Computed values

Q: What does r2SCAN+rVV10 give for Sc2GeSe [R-3m, #166] (remark: without scattering by electrons; metallic, and in good metals electrons carry most of the heat; the lattice part leaves out scattering by electrons, so may be too high)?
A: The electronic thermal conductivity by Wiedemann Franz at 300 K (r2SCAN) is 29.00 W/(m K), the lattice thermal conductivity along a at 300 K by the Boltzmann equation in r2SCAN is 16.98 W/(m K), the lattice thermal conductivity along b at 300 K by the Boltzmann equation in r2SCAN is 16.98 W/(m K), the lattice thermal conductivity along c at 300 K by the Boltzmann equation in r2SCAN is 16.13 W/(m K), the mean lattice thermal conductivity with one isotope of each element at 300 K by the Boltzmann equation in r2SCAN is 18.46 W/(m K) and the lattice thermal conductivity in its best direction at 300 K by the Boltzmann equation in r2SCAN is 16.98 W/(m K).